{"compound": "NbCuGe", "space_group": "P4/nmm", "method": "r2SCAN+DMFT at 600 K with a fixed double counting, paramagnetic", "paramagnetic DMFT band gap [eV]": 0.0, "DMFT mass enhancement": 1.08, "DMFT local moment μ_loc (instantaneous) [μB]": 1.709, "long-lived local magnetic moment (DMFT) [μB]": 0.07}
{"compound": "Nb2Fe3Zn", "space_group": "P6_3/mmc", "system": "double counting: fixed, bands: r2scan, kelvin: 600", "method": "r2SCAN+DMFT at 600 K with a fixed double counting, paramagnetic", "paramagnetic DMFT band gap [eV]": 0.0, "largest PM-state long-lived site magnetic moment along one axis calculated with DMFT [μB]": 1.00, "largest instantaneous local magnetic moment along one axis from DMFT [μB]": 1.99}
{"compound": "Fe9Ga", "space_group": "P4/mmm", "system": "double counting: fixed, bands: pbesol, kelvin: 600", "method": "PBEsol+DMFT at 600 K with a fixed double counting, paramagnetic", "paramagnetic DMFT band gap [eV]": 0.0, "largest PM-state long-lived site magnetic moment along one axis calculated with DMFT [μB]": 2.10, "largest instantaneous local magnetic moment along one axis from DMFT [μB]": 2.50}
{"compound": "FeTe", "space_group": "P63/mmc", "system": "double counting: fixed, bands: pbesol, kelvin: 600", "method": "PBEsol+DMFT at 600 K with a fixed double counting, paramagnetic", "paramagnetic DMFT band gap [eV]": 0.0, "largest PM-state long-lived site magnetic moment along one axis calculated with DMFT [μB]": 2.34, "largest instantaneous local magnetic moment along one axis from DMFT [μB]": 2.62}